Computed values

Crystal & Symmetry & Theory & Remark & Result \\
\hline
V2NAs & P63/mmc & HISS+SOC & doubtful: it relaxed to a cell whose proportions differ from the given one's by over 8% & unit cell volume 90.95 Å³; number of formula units Z 2 \\
GeSi13 & R3 & LDA & - & unit cell volume (hexagonal axes, 42 atoms) 827.6 Å³ \\
CsTlBa2V2O8 & P21 & r2SCAN & - & unit cell volume (28 atoms) 503.4 Å³ \\
ZnCNi3 & Pm-3m & LDA & - & unit cell volume (5 atoms) 50.10 Å³; volume per atom 10.02 Å³ \\
CuSnAsTe & R3m & HSE06 & - & unit cell volume (hexagonal axes, Z = 3) 327.0 Å³ \\
DyIr2B2 & Fddd & r2SCAN & - & unit cell volume (40 atoms) 580.0 Å³ \\
Tl2NiPd3Se6 & P-3m1 & r2SCAN & - & unit cell volume 273.7 Å³; number of atoms in the cell 12 \\
B2 ScAg & Pm-3m & PBE & - & unit cell volume 40.66 Å³; number of atoms in the cell 2 \\